Computed values

r2SCAN+rVV10 with HSE06 band edges run on copper niobium sulfide (110) (P-43m) covered by antimony selenide (101) (Pnma) finished: barrier height for holes going from Sb2Se3 to Cu3NbS4 = -0.231 eV, barrier height for electrons going from Cu3NbS4 to Sb2Se3 = -1.47 eV
PET-OMat-S (machine-learned potential) run on Y2Pt2In (Immm) finished: ΔEf = -1.04 eV/atom
r2SCAN run on Sm2(CN2)3 (C2/m) finished: electron polaron coupling constant α = 2.71, polaron binding energy E_pol (electron) = 146 meV, electron-polaron mass m_pol = 1.7 m_0, Fröhlich coupling constant α for holes = 4.14, polaron binding energy Ep (holes) = 227 meV, mean longitudinal optical phonon energy = 54 meV
r2SCAN run on GdIn3 (Pm-3m) finished: max. atomic-sphere spin moment ms = 7.22 μ_B
r2SCAN run on SnNbS2 (P-6m2) finished: Sn 5s electron count per atom (filled states) = 1.8, occupied Sn 5s band centre relative to EF = -6.60 eV, Sn 5p electron count per atom (filled states) = 1.9, Nb 4d electron count per atom (filled states) = 4.1, S 3p electron count per atom (filled states) = 4.5, occupied S 3p band centre relative to EF = -3.90 eV
r2SCAN with spin–orbit coupling run on GaAl7O12 (R-3), free carriers (electrons) finished: maximum S²σ/τ at 300 K = 2.7 ×10¹⁰ W/(m K² s), maximum S²σ/τ at 600 K = 7.4 ×10¹⁰ W/(m K² s), maximum S²σ/τ at 900 K = 13 ×10¹⁰ W/(m K² s)
HSE12s run on YGaB2O6 (R-3) finished: calculated band gap = 7.39 eV
PET-OMat-S (machine-learned potential) run on TiIr7 (Fm-3m), +1% biaxial strain in the (001) plane finished: wavenumber of the lowest-lying optical phonon at the Brillouin zone centre (negative if imaginary) = 91.39 1/cm
r2SCAN run on Tl2WO6 (P321), (10-11) surface plane finished: specific surface energy = 0.73 J/m2
r2SCAN with HSE06 band edges run on monoclinic HfO2, H_i, at the chemical potential limit most favorable to the defect finished: formation energy (EF = Eg/2) = 1.10 eV
r2SCAN with HSE06 band edges run on Ca4GeN4 (P2_1/c), Ge_i, at the chemical potential limit most favorable to the defect (remark: further charges may be stable) finished: formation energy at the VBM for charge state +1 = 2.09 eV, formation energy at the VBM for charge state 0 = 3.45 eV, formation energy at the VBM for charge state -1 = 5.30 eV, formation energy at the VBM for charge state -2 = 7.66 eV
r2SCAN run on AgBiS2 (I4_1/amd) finished: electron DOS effective mass = 1.3 m_0, Nc at 300 K = 3.8e+19 cm^-3, gap to the next-higher conduction band = 0.00 eV, effective hole mass = 0.45 m_0, hole density-of-states effective mass = 2.8 m_0, effective density of states at the valence band edge at 300 K = 1.2e+20 cm^-3
r2SCAN run on MgTa2O6 (P321) finished: maximum Pockels coefficient r_max = 1.30 pm/V, maximum electro-optic figure of merit n³r = 13.5 pm/V, largest n³r divided by the dielectric constant along the field = 0.62 pm/V
PBEsol run on RuCoPbO6 (P312), Pb_i^{0}, 27 atoms per supercell finished: electronic DOS in a window of about ±0.4 eV centered on the Fermi energy = 0.507 states/eV per atom, spin polarization P close to the Fermi level = 0.09 %, net magnetic moment of the simulation cell (spin only) = 2.507 μ_B, maximum atom-resolved spin moment = 0.423 μ_B
HISS run on InAl3Sb4 (Pmm2) finished: calculated band gap = 1.78 eV
r2SCAN+rVV10 run on C13H15N3O2 (P-1) finished: elastic stiffness constant C45 = 3.8 GPa, elastic stiffness constant C46 = -2.1 GPa, elastic stiffness constant C56 = -1.0 GPa